DFT results

Measurements on PbSe (Fm-3m) find a formation enthalpy of -99.5 kJ/mol (298.15 K, recalculated from 473-573 K data, electrochemical cell). According to r²SCAN+rVV10, PbSe in P6<sub>3</sub>/mmc has a formation energy of -0.6 eV/atom.
At the r2SCAN level, BaSc<sub>2</sub>Te<sub>4</sub> in Pnma shows a formation energy of -1.7 eV/atom.